Na5BrCl4 in R-3m was studied in r2SCAN meta-GGA, where its r2SCAN band gap without spin-orbit coupling equals 5.05 eV. Within r2SCAN meta-GGA, LaY5Mg4 in P4/mmm is found to have a K0 of 38 GPa. Within r2SCAN+rVV10, CoV2S6 in C2/m (at 600 kelvin) is found to have a median vg (heat carriers, lowest-κ direction) of 1.4 km s⁻¹ and a κ-weighted median phonon lifetime for transport along the least conductive direction of 24 ps. Within HSE06 + SOC, CaMgIn4S8 in R3m is found to have a Seebeck coefficient Sa of the undoped material at 900 K of -760 μV/K and an intrinsic Scc(900 K) of -775 μV/K. Within r2SCAN meta-GGA, MgB in Fmmm is found to have a CIE L* of 85, a color coordinate a* of 1, a CIE b* of 0.00 and a C* of 1. BaInF6 in P2/c was studied in r2SCAN meta-GGA, where its E_form equals -2.9 eV per atom. Ba3Rh7P2 in R-3m was studied in r2SCAN meta-GGA, where its real dielectric function ε1(633 nm) equals 0.88 and its optical dielectric constant (imaginary part, 633 nm) equals 18. MgAgAl4 in C2/m was studied in r2SCAN meta-GGA, where its average volume of magnesium atoms by Bader partitioning equals 5.9 Å^3, its average volume of silver atoms by Bader partitioning equals 23.1 Å^3 and its average volume of aluminum atoms by Bader partitioning equals 18.4 Å^3. A (110)-oriented surface of Cu2GeSe3 in Cc (Cu-terminated, with Se and Cu beneath) was studied in r2SCAN meta-GGA, where its work function φ equals 4.0 eV. Cs2CuCl2F4 in I4/mmm was studied in r2SCAN meta-GGA, where its number of 2p electrons per fluorine atom in filled states equals 5.7 and its occupied F 2p band centre relative to the VBM equals -2.60 eV. Within BEEF-vdW, an Au substitutional on Pt (Au_Pt) (site 2 of 3) in TaRh6Pt5 in Cmmm (1 out of 15) is found to have a density of states N(E) averaged over approximately EF ± 0.4 eV of 1.171 states/eV per atom. Within r2SCAN+U, Co2InSnO6 in R3 is found to have an rms vibrational amplitude of oxygen in the c direction at 298 K of 0.075 angstrom and a r.m.s. amplitude of thermal vibration of O transverse to the c-axis at T = 298 K of 0.068 angstrom. LuPdSn in P-62m was studied in DFT (PBEsol), where its E_form equals -0.9 eV per atom. A (001)-oriented surface of Gd2Zn(SO4)2(TeO3)2 in P-1 (terminated by half a plane of Zn, with O beneath) was studied in r2SCAN meta-GGA, where its surface formation energy equals 0.6 J m-2. Within r2SCAN+rVV10, 4H-structured SiC(10−10) with an In(101) overlayer is found to have an interfacial spacing d of 1.79 angstrom. Within r2SCAN+rVV10, amorphous Hf94Ti6 oxide (remark: a learned potential made the glass) is found to have a harmonic phonon specific heat at 500 K of 0.329 J/(g K) and a harmonic phonon specific heat at 600 K of 0.340 J/(g K). Within r2SCAN meta-GGA, Dy3Zn11 in Immm is found to have a reflectance at 450 nm of 58 %, a reflectance at 550 nm of 55 %, a reflectance at 633 nm of 63 % and a reflectance at 650 nm of 64 %. BiVSe4 in Pnna (same cell size and shape as BiTaSe4) was studied in DFT (PBEsol), where its density of states N(E) averaged over approximately EF ± 0.4 eV equals 0.573 states/eV per atom, its spin polarization P close to the Fermi level equals 27.68 % and its highest spin moment of any atom equals 0.546 μ_B. Ni5CuGa2 in Pbam was studied in r2SCAN meta-GGA, where its resistivity–mean free path product along the worst axis equals 16.7 ×10⁻¹⁶ Ω m² and its spin polarization of the current equals 32 %. KNa4SbO5 in C2/m was studied in r2SCAN meta-GGA, where its valence-band hole effective mass at an angle of 2° to c equals 1.8 mₑ and its effective mass of holes at 2° to the bc-plane normal equals 11 mₑ. CaGa2O4 in Pna21 was studied in r2SCAN0, where its E_form equals -2.5 eV per atom. Within r2SCAN meta-GGA, Rb2(H3PO4)(SeO4) in Pc is found to have a hull distance of 0.0 meV/atom, a cohesion energy of 4.08 eV per atom and a crystallographic density Dx of 3.12 g cm⁻³. AlGeSe in R-3m was studied in r2SCAN+rVV10 and r2SCAN, where its electron Fröhlich parameter αe equals 0.321, its electron polaron binding energy Ep equals 13 meV and its electron-polaron mass m_pol equals 0.58 mₑ. Within PBEsol+DMFT, BeSrCaFeO6 in F-43m is found to have a maximum dynamically screened moment of a d shell in the paramagnetic state of 2.629 μ_B and a highest instantaneous on-site magnetic moment of the d electrons of 2.932 μ_B. amorphous Zr57Si30W13 was studied in r2SCAN meta-GGA (remark: a learned potential made the glass), where its dens. equals 7.231 g cm⁻³, its average coordination number equals 11.953, its average bond distance equals 3.019 angstrom and its formation energy per atom (E_form) equals -0.404 eV per atom. Sn2Si2CGe3 in Amm2 (-1.5% axial strain in the [001] direction) was studied in DFT (PBEsol), where its lowest zone-center optical phonon frequency (negative if imaginary) equals 42.02 cm^-1. Fe5Ga2Sn in I4/mmm was studied in MACE-MPA-0 (machine-learned potential) (remark: doubtful: it relaxed to a cell whose proportions differ from the given one's by over 8%), where its K0 equals 138 GPa. Cs2AgNbSe4 in Fddd was studied in r2SCAN+rVV10 shifted to the HSE06 gap, where its refractive index n along [100] at λ = 589 nm equals 2.52, its refractive index nb at 589 nm equals 2.42 and its c-axis refractive index at 589 nm equals 2.39. Within r2SCAN meta-GGA, the 2p core orbital of iron in Zr6FeAl2 in P-62m (reference: LaFePO, in space group 129) is found to have a binding energy relative to the Fermi level of 706.86 eV, a core-electron binding energy shift (ΔCEBE) of 0.06 eV, an initial-state BE shift of 0.03 eV and a final-state screening contribution to the chemical shift of 0.03 eV. Ge2VF8 in P-1 was studied in r2SCAN+U+rVV10, where its elastic tensor component C45 equals -3.9 GPa, its elastic tensor component C46 equals 1.6 GPa and its elastic tensor component C56 equals -2.7 GPa. Within r2SCAN meta-GGA, Ru2InSn in Fm-3m is found to have an absorption cross section per unit volume of a small sphere in water from 400 to 700 nm of 15 μm²/μm³ and an absorption cross section per unit volume of a small sphere in water from 700 to 1350 nm of 9.8 μm²/μm³. PSe2S3F in P1 was studied in DFT-LDA (remark: doubtful: it relaxed to a cell whose proportions differ from the given one's by over 8%), where its average volume per atom equals 21 A^3/atom.